Simulation summary

sigma-Nb2Al was studied in r2SCAN, where its vibrational entropy (50 K) equals 4.5 J/(mol K), its vibrational entropy (100 K) equals 22.2 J/(mol K), its vibrational entropy (200 K) equals 57.3 J/(mol K), its vibrational entropy (298 K) equals 83.4 J/(mol K), its vibrational entropy (600 K) equals 133.2 J/(mol K) and its vibrational entropy (1000 K) equals 170.7 J/(mol K).